DFT results

DFT-r2SCAN predicts that Fe<sub>2</sub>MoB<sub>4</sub> (space group Immm) has a phonon free energy at 50 K of 82 meV atom⁻¹, a phonon free energy at 100 K of 81 meV atom⁻¹, a phonon free energy at 200 K of 75 meV atom⁻¹, a phonon free energy at 298 K of 64 meV atom⁻¹, a phonon free energy at 600 K of -5 meV atom⁻¹ and a phonon free energy at 1000 K of -150 meV atom⁻¹.
DFT-r2SCAN gives NiPtSi2 (space group P21/m) a phonon free energy at 50 K of 42 meV atom⁻¹, a phonon free energy at 100 K of 40 meV atom⁻¹, a phonon free energy at 200 K of 26 meV atom⁻¹, a phonon free energy at 298 K of 3 meV atom⁻¹, a phonon free energy at 600 K of -110 meV atom⁻¹ and a phonon free energy at 1000 K of -318 meV atom⁻¹.
r2SCAN+rVV10 predicts that Li<sub>2</sub>CsCl<sub>3</sub> (space group Pbcn) has a phonon free energy at 50 K of 34 meV atom⁻¹, a phonon free energy at 100 K of 29 meV atom⁻¹, a phonon free energy at 200 K of 7 meV atom⁻¹, a phonon free energy at 298 K of -26 meV atom⁻¹, a phonon free energy at 600 K of -166 meV atom⁻¹ and a phonon free energy at 1000 K of -411 meV atom⁻¹.
DFT-r2SCAN gives ordered Sr<sub>0.5</sub>Ca<sub>0.5</sub>F<sub>2</sub> (space group P4/mmm) a phonon free energy at 50 K of 43 meV atom⁻¹, a phonon free energy at 100 K of 42 meV atom⁻¹, a phonon free energy at 200 K of 30 meV atom⁻¹, a phonon free energy at 298 K of 8 meV atom⁻¹, a phonon free energy at 600 K of -99 meV atom⁻¹ and a phonon free energy at 1000 K of -299 meV atom⁻¹.
DFT-r2SCAN predicts that alpha-quartz-type aluminium phosphate has a phonon free energy at 50 K of 102 meV atom⁻¹, a phonon free energy at 100 K of 101 meV atom⁻¹, a phonon free energy at 200 K of 94 meV atom⁻¹, a phonon free energy at 298 K of 81 meV atom⁻¹, a phonon free energy at 600 K of 14 meV atom⁻¹ and a phonon free energy at 1000 K of -126 meV atom⁻¹.
r2SCAN+rVV10 predicts that orthorhombic thallium(I) bromide has a phonon free energy at 50 K of 7 meV atom⁻¹, a phonon free energy at 100 K of -6 meV atom⁻¹, a phonon free energy at 200 K of -49 meV atom⁻¹, a phonon free energy at 298 K of -105 meV atom⁻¹, a phonon free energy at 600 K of -320 meV atom⁻¹ and a phonon free energy at 1000 K of -666 meV atom⁻¹.
r2SCAN+rVV10 gives KLiHfCl6 (space group P-31c) a phonon free energy at 50 K of 29 meV atom⁻¹, a phonon free energy at 100 K of 23 meV atom⁻¹, a phonon free energy at 200 K of 0.0 meV atom⁻¹, a phonon free energy at 298 K of -34 meV atom⁻¹, a phonon free energy at 600 K of -181 meV atom⁻¹ and a phonon free energy at 1000 K of -435 meV atom⁻¹.
r2SCAN+rVV10 predicts that ScAgBaSe<sub>3</sub> (space group Cmcm) has a phonon free energy at 50 K of 22 meV atom⁻¹, a phonon free energy at 100 K of 16 meV atom⁻¹, a phonon free energy at 200 K of -10 meV atom⁻¹, a phonon free energy at 298 K of -47 meV atom⁻¹, a phonon free energy at 600 K of -205 meV atom⁻¹ and a phonon free energy at 1000 K of -474 meV atom⁻¹.
DFT-r2SCAN gives CsBe2(BO3)F2 (space group R32) a phonon free energy at 50 K of 95 meV atom⁻¹, a phonon free energy at 100 K of 93 meV atom⁻¹, a phonon free energy at 200 K of 83 meV atom⁻¹, a phonon free energy at 298 K of 67 meV atom⁻¹, a phonon free energy at 600 K of -12 meV atom⁻¹ and a phonon free energy at 1000 K of -168 meV atom⁻¹.
r2SCAN+rVV10 predicts that GaSbO<sub>3</sub> (space group R-3) has a phonon free energy at 50 K of 66 meV atom⁻¹, a phonon free energy at 100 K of 64 meV atom⁻¹, a phonon free energy at 200 K of 55 meV atom⁻¹, a phonon free energy at 298 K of 38 meV atom⁻¹, a phonon free energy at 600 K of -50 meV atom⁻¹ and a phonon free energy at 1000 K of -221 meV atom⁻¹.
DFT-r2SCAN predicts that MoN<sub>2</sub> (molybdenum dinitride) (space group P-6m2) has a phonon free energy at 50 K of 101 meV atom⁻¹, a phonon free energy at 100 K of 101 meV atom⁻¹, a phonon free energy at 200 K of 97 meV atom⁻¹, a phonon free energy at 298 K of 89 meV atom⁻¹, a phonon free energy at 600 K of 36 meV atom⁻¹ and a phonon free energy at 1000 K of -86 meV atom⁻¹.
r2SCAN+rVV10 predicts that antifluorite potassium selenide has a phonon free energy at 50 K of 19 meV atom⁻¹, a phonon free energy at 100 K of 12 meV atom⁻¹, a phonon free energy at 200 K of -16 meV atom⁻¹, a phonon free energy at 298 K of -56 meV atom⁻¹, a phonon free energy at 600 K of -222 meV atom⁻¹ and a phonon free energy at 1000 K of -502 meV atom⁻¹.
DFT-r2SCAN gives Hf<sub>2</sub>CN<sub>4</sub> (space group P-3m1) a phonon free energy at 50 K of 92 meV atom⁻¹, a phonon free energy at 100 K of 90 meV atom⁻¹, a phonon free energy at 200 K of 81 meV atom⁻¹, a phonon free energy at 298 K of 65 meV atom⁻¹, a phonon free energy at 600 K of -17 meV atom⁻¹ and a phonon free energy at 1000 K of -176 meV atom⁻¹.
DFT-r2SCAN gives Ir<sub>3</sub>Fe (space group Pm-3m) a phonon free energy at 50 K of 27 meV atom⁻¹, a phonon free energy at 100 K of 23 meV atom⁻¹, a phonon free energy at 200 K of 3 meV atom⁻¹, a phonon free energy at 298 K of -29 meV atom⁻¹, a phonon free energy at 600 K of -169 meV atom⁻¹ and a phonon free energy at 1000 K of -415 meV atom⁻¹.
DFT-r2SCAN predicts that NpPa<sub>6</sub>N<sub>12</sub> (space group R-3) has a phonon free energy at 50 K of 60 meV atom⁻¹, a phonon free energy at 100 K of 59 meV atom⁻¹, a phonon free energy at 200 K of 48 meV atom⁻¹, a phonon free energy at 298 K of 30 meV atom⁻¹, a phonon free energy at 600 K of -62 meV atom⁻¹ and a phonon free energy at 1000 K of -241 meV atom⁻¹.
DFT-r2SCAN gives ordered Sr<sub>0.5</sub>Ca<sub>0.5</sub>Ga<sub>2</sub>O<sub>4</sub> (space group Imm2) a phonon free energy at 50 K of 65 meV atom⁻¹, a phonon free energy at 100 K of 63 meV atom⁻¹, a phonon free energy at 200 K of 52 meV atom⁻¹, a phonon free energy at 298 K of 33 meV atom⁻¹, a phonon free energy at 600 K of -60 meV atom⁻¹ and a phonon free energy at 1000 K of -239 meV atom⁻¹.
r2SCAN+rVV10 predicts that NaC<sub>3</sub>H<sub>2</sub>O<sub>3</sub>N<sub>3</sub>·H<sub>2</sub>O (space group P-1) has a phonon free energy at 50 K of 175 meV atom⁻¹, a phonon free energy at 100 K of 174 meV atom⁻¹, a phonon free energy at 200 K of 168 meV atom⁻¹, a phonon free energy at 298 K of 157 meV atom⁻¹, a phonon free energy at 600 K of 102 meV atom⁻¹ and a phonon free energy at 1000 K of -13 meV atom⁻¹.
r2SCAN+rVV10 gives La2Se3 (space group Pnma) a phonon free energy at 50 K of 22 meV atom⁻¹, a phonon free energy at 100 K of 17 meV atom⁻¹, a phonon free energy at 200 K of -8 meV atom⁻¹, a phonon free energy at 298 K of -44 meV atom⁻¹, a phonon free energy at 600 K of -199 meV atom⁻¹ and a phonon free energy at 1000 K of -465 meV atom⁻¹.
r2SCAN+U gives MnZnSrF<sub>6</sub> (space group P312) a phonon free energy at 50 K of 43 meV atom⁻¹, a phonon free energy at 100 K of 40 meV atom⁻¹, a phonon free energy at 200 K of 25 meV atom⁻¹, a phonon free energy at 298 K of 1 meV atom⁻¹, a phonon free energy at 600 K of -114 meV atom⁻¹ and a phonon free energy at 1000 K of -325 meV atom⁻¹.
DFT-r2SCAN predicts that Ca3Mg2Cu2As4 (space group P-3m1) has a phonon free energy at 50 K of 31 meV atom⁻¹, a phonon free energy at 100 K of 28 meV atom⁻¹, a phonon free energy at 200 K of 10 meV atom⁻¹, a phonon free energy at 298 K of -19 meV atom⁻¹, a phonon free energy at 600 K of -151 meV atom⁻¹ and a phonon free energy at 1000 K of -385 meV atom⁻¹.
DFT-r2SCAN gives Cu2CdSnS4 (space group Pmn21) a phonon free energy at 50 K of 34 meV atom⁻¹, a phonon free energy at 100 K of 29 meV atom⁻¹, a phonon free energy at 200 K of 9 meV atom⁻¹, a phonon free energy at 298 K of -21 meV atom⁻¹, a phonon free energy at 600 K of -155 meV atom⁻¹ and a phonon free energy at 1000 K of -392 meV atom⁻¹.
DFT-r2SCAN predicts that AlBaH<sub>5</sub> (space group Pna2<sub>1</sub>) has a phonon free energy at 50 K of 143 meV atom⁻¹, a phonon free energy at 100 K of 141 meV atom⁻¹, a phonon free energy at 200 K of 134 meV atom⁻¹, a phonon free energy at 298 K of 123 meV atom⁻¹, a phonon free energy at 600 K of 66 meV atom⁻¹ and a phonon free energy at 1000 K of -52 meV atom⁻¹.
DFT-r2SCAN predicts that cubic lithium bismuthide has a phonon free energy at 50 K of 39 meV atom⁻¹, a phonon free energy at 100 K of 35 meV atom⁻¹, a phonon free energy at 200 K of 18 meV atom⁻¹, a phonon free energy at 298 K of -10 meV atom⁻¹, a phonon free energy at 600 K of -135 meV atom⁻¹ and a phonon free energy at 1000 K of -359 meV atom⁻¹.
DFT-r2SCAN gives CsNdO2 (space group P63/mmc) a phonon free energy at 50 K of 38 meV atom⁻¹, a phonon free energy at 100 K of 34 meV atom⁻¹, a phonon free energy at 200 K of 17 meV atom⁻¹, a phonon free energy at 298 K of -11 meV atom⁻¹, a phonon free energy at 600 K of -137 meV atom⁻¹ and a phonon free energy at 1000 K of -363 meV atom⁻¹.